MoRb2OCl5 [I4mm, no. 107] by r2SCAN+U+rVV10 → electron mass (in the ab plane) 7.1 m_e, electron mass (along c) 3.8 m_e
monoclinic RDP [P21/m, no. 11] by r2SCAN → electron mass (at 9° from c) 0.51 m_e, electron mass (across that direction) 0.50 m_e
PuNp2Tl3Se6 [C2/m, no. 12] by r2SCAN+rVV10 → electron mass (along a) 3.2 m_e, electron mass (along b) 4.2 m_e
CuCr2O4 [I41/amd] by r2SCAN+U → electron mass (in the ab plane) 6.5 m_e, electron mass (along c) 3.2 m_e